First-principles data

Q: What does r²SCAN+rVV10 give for AuYSrTe₃ [P2₁/m]?
A: The vib. free energy (50 K) is 15 meV atom⁻¹, the vib. free energy (100 K) is 6 meV atom⁻¹, the vib. free energy (200 K) is -27 meV atom⁻¹, the vib. free energy (298 K) is -72 meV atom⁻¹, the vib. free energy (600 K) is -254 meV atom⁻¹ and the vib. free energy (1000 K) is -556 meV atom⁻¹.

Task: estimate the r2SCAN meta-GGA result for Pt6Cu3Al [P21/m].
Answer: ρλ along the worst axis 22.3 ×10⁻¹⁶ Ω m²

Q: What does r2SCAN meta-GGA give for GaIn₄Ag₃Sr₂ [P-4m2]?
A: The lightness (L*) is 83, the CIELAB a* is 1, the colour coordinate b* is 10 and the C* (CIELAB color) is 10.

As measured, ZnO (wurtzite, P63mc) has a thermal conductivity of 0.54 W/(cm K), or 54 W/(m K) (300 K).
Task: estimate the DFT (PBEsol) result for B3 zinc(II) oxide.
Answer: mean κ_lat (T = 300 K) 53.87 W/m-K

Task: estimate the r2SCAN meta-GGA result for LaB₂C₂ [P4/mbm].
Answer: centroid of the La-projected phonon DOS 125 cm⁻¹, centroid of the B-projected phonon DOS 698 cm⁻¹ and centroid of the C-projected phonon DOS 672 cm⁻¹

Task: estimate the HSE06 hybrid DFT result for CsYB₄H₁₆ [I4₁/a].
Answer: calculated Eg 7.40 eV

Task: estimate the PET-OMAD-S (machine-learned potential) result for HgCu₂SiSeTe₃ [Cm] (uniaxially strained by -3.6% along [100]).
Answer: lowest zone-center optical phonon frequency (negative if imaginary) 34.73 cm⁻¹

Q: What does r2SCAN meta-GGA give for Ba2PtCu [R3m]?
A: The intrinsic resistivity at 300 K is 35.0 μΩ-cm.

Task: estimate the r2SCAN meta-GGA result for Sr₈Si₁₁ [Imm2].
Answer: smallest silicon–silicon separation d_min 2.35 Å and Sr–Si nearest-neighbor distance 3.21 Å

Q: What does r2SCAN meta-GGA give for YPd4Ge [Pmma]?
A: The imaginary part of the interband dielectric function at 3 eV is 14 and the imaginary part of the interband dielectric function at 5 eV is 5.9.

Task: estimate the r2SCAN meta-GGA result for NiNb₂Se₄ [C2/m].
Answer: number of electrons in occupied 3d states per Ni atom 8.6, centroid of the occupied Ni 3d PDOS (EF = 0) -2.50 eV, number of electrons in occupied 4d states per Nb atom 4.2, centroid of the occupied Nb 4d PDOS (EF = 0) -2.72 eV, number of electrons in occupied 4p states per Se atom 4.4 and centroid of the occupied Se 4p PDOS (EF = 0) -3.79 eV

Task: estimate the r2SCAN meta-GGA result for IrWB₄ [P-6m2].
Answer: electronic density of states N(EF) with SO coupling 0.30 per eV per atom and atomisation energy per atom including spin-orbit effects 6.69 eV/atom